Formula	Symmetry	Method	Result
Th₄CmO₁₀	I4/mmm, no. 139	r2SCAN	in-plane electron effective mass m*_ab 3.0 mₑ
Na₃CeU₂Se₆ (sodium cerium uranium selenide)	C2/m, no. 12	r2SCAN+rVV10	m_e* along a 0.31 mₑ; electron mass parallel to the b-axis 0.32 mₑ; m_e* (⊥ ab) 0.66 mₑ
Cr1 F3 H6 N2	C2/m, no. 12	r2SCAN+U+rVV10	electron mass parallel to the b-axis 0.56 mₑ; effective mass of electrons normal to the (100) plane 19 mₑ
SrLaAgS₃ (strontium lanthanum silver sulfide)	Pnma, no. 62	r2SCAN+rVV10	electron mass parallel to the b-axis 0.47 mₑ; m_e* along a 1.4 mₑ; electron effective mass along the c axis 6.8 mₑ